Calculations on Laves phase U2Fe3Ge (P6_3/mmc, #194) with Meep, on r2SCAN yield a WGP extinction ratio at 365 nm of 36.1 dB and a transmittance of the wire-grid polariser at a wavelength of 365 nm of 65 %.